Simulation summary

The N_O defect in trirutile zinc antimonate (site 4f at 0.31 0.31 0) was studied in r2SCAN with HSE06 band edges, where its number of unpaired spins in charge state 0 equals 1 and its number of unpaired spins in charge state -1 equals 0.00. The V_Zr defect in tetragonal Pt₄ZrHf₂Sb₄ [I4̄2m, tetragonal] was studied in r2SCAN with HSE06 band edges (remark: further charges may be stable), where its number of unpaired spins in charge state -2 equals 2, its number of unpaired spins in charge state -3 equals 1 and its number of unpaired spins in charge state -4 equals 0.00.